Calculated properties

[r2SCAN+U] HgGe7V16O48 in P-1: conventional cell volume = 750.2 Å³, number of atoms in the cell = 72, volume per atom = 10.42 Å³